Computed values

Al₂CuIr (P6̄m2) by PBEsol → ρ_calc 9.307 g/cc, ⟨d_NN⟩ 2.572 Å, a-axis length 2.835 Å, c-axis length 7.940 Å, mean bond length between the Ir site and its 12 nearest neighbours 2.705 Å
Ta₂Ti₅B₁₀N₂ (R3̄m) by r2SCAN → ρ_calc 7.23 g/cc, energy relative to the most stable decomposition products 47 meV atom⁻¹, cohesive energy per atom 6.99 eV per atom, DOS at E_F 0.28 per eV per atom